Computed values

Ag3SI (space group R3, No. 146) | r2SCAN | compression modulus: 47 GPa
Al2CuSe4 (space group I-42m, No. 121) | r2SCAN | compression modulus: 44 GPa
CdCaSe2 (space group P-4m2, No. 115) | r2SCAN+rVV10 | compression modulus: 44 GPa
Ca2Al3 (space group Fdd2) | r2SCAN | compression modulus: 47 GPa
ordered Sr0.25Ca0.75Au (space group P3m1, No. 156) | PBEsol | compression modulus: 29 GPa
ordered Hf0.8Zr0.2Co (space group P4/mmm, No. 123) | r2SCAN | compression modulus: 148 GPa
ordered SrSiAs1.5P0.5 (space group C2, No. 5) | HISS | compression modulus: 55 GPa
BeRbAs (space group P63/mmc, No. 194) | PET-OMAD-S (machine-learned potential) | compression modulus: 41 GPa
NiVO4 (space group Cm) | r2SCAN+U | compression modulus: 118 GPa
Nd2(C2O4)(HPO3)2·4H2O (space group P-1, No. 2) | r2SCAN | compression modulus: 40 GPa
ScAl3S4F4 (space group P3m1) | rVV10 | compression modulus: 32 GPa
CuLi2P (space group F-43m, No. 216) | PET-OMat-S (machine-learned potential) | compression modulus: 75 GPa
AuCu6Pd5 (space group Cmmm, No. 65) | r2SCAN | compression modulus: 172 GPa
Ag7ZnPt (space group Imm2, No. 44) | PET-OMat-S (machine-learned potential) | compression modulus: 98 GPa
Tb2O2Se (space group P-3m1) | r2SCAN | compression modulus: 121 GPa
Mn2ScGeC (space group Cmcm, No. 63) | r2SCAN | compression modulus: 107 GPa